Simulation summary

monoclinic Rb2HAsO4·2H2O in P2_1/c
functional: r²SCAN
electron band mass: 0.52 m_e

rhombohedral BiMg2AlO6 in R3
functional: r²SCAN
electron band mass: 0.48 m_e

TlUOBr4 in C2/m
functional: r2SCAN+rVV10
electron band mass: 19.00 m_e

monoclinic GeCl4 (tetrachlorogermane) in P2_1/c
functional: r2SCAN+rVV10
electron band mass: 1.50 m_e